At the r2SCAN with HSE06 band edges level, fluorine at the tellurium position (FTe) in Cu<sub>2</sub>Te<sub>3</sub>Ti (space group C2/m) (Wyckoff position 4i (0.42, 0, 0.64), at the chemical potential limit that most favours the defect) (remark: further charges may be stable) shows a formation energy (charge +1, Fermi level at VBM) of 1.51 eV and a formation energy (charge 0, Fermi level at VBM) of 1.65 eV.
According to r2SCAN meta-GGA, BaCaCu<sub>2</sub>Zn<sub>2</sub> (space group P-3m1) has an optical absorption per unit volume of a small spherical particle in water between 400 and 700 nm of 29 μm²/μm³ and an optical absorption per unit volume of a small spherical particle in water between 700 and 1350 nm of 4.8 μm²/μm³.
According to r2SCAN meta-GGA, GaLa<sub>2</sub>Ni<sub>3</sub>Sn<sub>4</sub> (space group P-4m2) has a number of 5d electrons per lanthanum atom in filled states of 2.2, an occupied La 5d band centre relative to E<sub>F</sub> of -2.42 eV, a number of 4f electrons per lanthanum atom in filled states of 0.2, an occupied La 4f band centre relative to E<sub>F</sub> of -1.55 eV, a number of 3d electrons per nickel atom in filled states of 8.9 and an occupied Ni 3d band centre relative to E<sub>F</sub> of -1.73 eV.
At the r2SCAN meta-GGA level, Al<sub>3</sub>Ca<sub>2</sub>F<sub>3</sub>O<sub>12</sub>Sr<sub>7</sub> (space group P1) shows an effective electron mass at 21° to the [11−1] direction of 0.43 mₑ and a m<sub>e</sub>* perpendicular to that axis of 0.44 mₑ.
At the HSE06 + spin-orbit coupling level, holes in anti-Ruddlesden-Popper Sr4P2O (space group I4/mmm) shows a Seebeck coefficient at room temperature and a carrier concentration of 1e+18 cm⁻³ of 605 μV/K, a Seebeck coefficient at room temperature and a carrier concentration of 1e+19 cm⁻³ of 408 μV/K, a Seebeck coefficient at room temperature and a carrier concentration of 1e+20 cm⁻³ of 220 μV/K and a Seebeck coefficient at room temperature and a carrier concentration of 1e+21 cm⁻³ of 71 μV/K.
At the GGA-PBEsol level, cubic BaMoO<sub>3</sub> (under uniaxial strain of -0.5% in the [001] direction) shows a wavenumber of the lowest-lying optical phonon at the Brillouin zone centre (negative if imaginary) of 138.9 cm^-1.
At the r2SCAN meta-GGA level, SmTb(PO4)2 (space group I-4m2) (remark: 4f levels left out) shows a hull distance of 2 meV/atom and a ρ of 5.59 g/cc.
According to r2SCAN+rVV10, Tl3Ba2NpTe6 (space group C2/m) has a number of 5f electrons per neptunium atom in filled states of 4.0, an occupied Np 5f band centre relative to E<sub>F</sub> of -0.93 eV, a number of 5s electrons per tellurium atom in filled states of 1.7, an occupied Te 5s band centre relative to E<sub>F</sub> of -9.98 eV, a number of 5p electrons per tellurium atom in filled states of 4.6 and an occupied Te 5p band centre relative to E<sub>F</sub> of -1.45 eV.